Within PBEsol, CuNi₃In₄ intermetallic (space group Im3̄m, no. 229) is found to have an E_f of -0.07 eV/atom.